DFT results

Crystal & Space group & Theory & Result \\
\hline
V$_{2}$WMoS$_{8}$ & Imm2 & r²SCAN+D3(BJ) & unit cell volume 424.0 Å³; number of formula units Z 2 \\
CaNiSn & P2$_{1}$/c & r²SCAN & conventional cell volume 269.0 Å³; number of formula units Z 4 \\
GaSeCl$_{7}$ & R3m & r²SCAN+D4 & volume of the unit cell (hexagonal axes, Z = 3) 829.7 Å³ \\
ScSI & Pmmn & PBE0 & unit-cell volume 197.6 Å³; number of formula units Z 2 \\
antiperovskite Ni$_{3}$ZnC & - & r²SCAN & volume of the conventional unit cell 52.00 Å³; number of atoms in the cell 5 \\
Ti$_{2}$TaV$_{3}$C$_{4}$ & P$\bar{3}$m1 & mBEEF & unit-cell volume (10 atoms) 115.3 Å³ \\
SrBeF4 & Pnma & r²SCAN & unit cell volume (24 atoms) 290.6 Å³; volume per atom 12.11 Å³ \\
KBaP & F$\bar{4}$3m & PET-OMat-S (machine-learned potential) & volume of the conventional unit cell 453.4 Å³; number of atoms in the cell 12 \\
Ta$_{2}$NbRu$_{2}$Cu & P4mm & GGA-PBEsol & unit cell volume 91.90 Å³; number of formula units Z 1; volume per atom 15.32 Å³ \\
cobalt(II) selenide (CoSe) & P$\bar{3}$m1 & r²SCAN & conventional cell volume 87.64 Å³; number of formula units Z 2 \\
LaAuO$_{3}$ & Pm$\bar{3}$m & MS-PBEl & conventional cell volume (5 atoms) 71.24 Å³ \\
Ir$_{2}$PdAl$_{3}$ & P4/mmm & PET-OMat-S (machine-learned potential) & cell volume 84.18 Å³; number of atoms in the cell 6 \\